First-principles data

Crystal	Space group	Theory	Remark	Result
NaGe2O2(AsO4)	C2/c	HSE06	-	theoretical minimum direct energy gap 4.63 eV; theoretical SOC-corrected band gap 4.62 eV
amorphous SiO2/predominantly crystalline HfO2 with an oxide layer of 50% lanthanum and 50% uranium	-	r2SCAN with HSE06's opening	a learned potential made the glass	theoretical bandgap (slab calculation) 2.892 eV